DFT results

## orthorhombic Y₂ZnIn₂ (space group #38)
r2SCAN meta-GGA results
electronic DOS at the Fermi energy: 0.62 per eV per atom

## orthorhombic Mg₂Ir₂Zn (space group #71)
r2SCAN meta-GGA results
electronic DOS at the Fermi energy: 0.44 per eV per atom

## Mg2Al7 (space group P-31m)
r2SCAN meta-GGA results
electronic DOS at the Fermi energy: 0.38 per eV per atom

## hexagonal LaY₂Ag₆ (space group #191)
r2SCAN meta-GGA results
electronic DOS at the Fermi energy: 0.75 per eV per atom

## monoclinic Ca₂Au₂Sn (space group #15)
r2SCAN meta-GGA results
electronic DOS at the Fermi energy: 0.29 per eV per atom

## tetragonal Pd₁₄ZnBi (space group #123)
r2SCAN meta-GGA results
electronic DOS at the Fermi energy: 1.05 per eV per atom

## monoclinic Pd₆AuSn₂ (space group #12)
r2SCAN meta-GGA results
electronic DOS at the Fermi energy: 0.35 per eV per atom

## orthorhombic PdPtCu₂ (space group #65)
r2SCAN meta-GGA results
electronic DOS at the Fermi energy: 0.60 per eV per atom

## tetragonal Sr₂NiBiN (space group #123)
r2SCAN meta-GGA results
electronic DOS at the Fermi energy: 0.32 per eV per atom

## SrCu3Ge2 (space group C2/m)
r2SCAN meta-GGA results
electronic DOS at the Fermi energy: 0.41 per eV per atom

## orthorhombic Th₃AuC (space group #63)
r2SCAN meta-GGA results
electronic DOS at the Fermi energy: 0.74 per eV per atom

## tetragonal FePt₁₂Sn₃ (space group #123)
r2SCAN meta-GGA results
electronic DOS at the Fermi energy: 0.37 per eV per atom

## Nb6FeNi (space group I4/mmm)
r2SCAN meta-GGA results
electronic DOS at the Fermi energy: 0.84 per eV per atom

## Sc2Ag3Sn3 (space group Pmmm)
r2SCAN meta-GGA results
electronic DOS at the Fermi energy: 0.33 per eV per atom

## orthorhombic BaZn₅ (space group #63)
r2SCAN meta-GGA results
electronic DOS at the Fermi energy: 0.37 per eV per atom

## monoclinic LaYScTe₃ (space group #11)
r2SCAN+rVV10 results
electronic DOS at the Fermi energy: 0.44 per eV per atom

## orthorhombic MnNi₃ (space group #65)
r2SCAN meta-GGA results
electronic DOS at the Fermi energy: 0.68 per eV per atom

## orthorhombic Lu₂Co₂Pb (space group #65)
r2SCAN meta-GGA results
electronic DOS at the Fermi energy: 0.26 per eV per atom

## PdZn2In (space group P63/mmc)
r2SCAN meta-GGA results
electronic DOS at the Fermi energy: 0.24 per eV per atom

## tetragonal La₅MgAg₄ (space group #123)
r2SCAN meta-GGA results
electronic DOS at the Fermi energy: 0.83 per eV per atom

## Sc3NiPd (space group P21/m)
r2SCAN meta-GGA results
electronic DOS at the Fermi energy: 0.90 per eV per atom

## orthorhombic Sr₃Ag₄Au₄ (space group #71)
r2SCAN meta-GGA results
electronic DOS at the Fermi energy: 0.32 per eV per atom

## rhombohedral Ba₃Zr₂S₆ (space group #167)
r2SCAN+rVV10 results
electronic DOS at the Fermi energy: 0.23 per eV per atom

## tetragonal Ba₂Ga₅Sn₃ (space group #115)
r2SCAN meta-GGA results
electronic DOS at the Fermi energy: 0.30 per eV per atom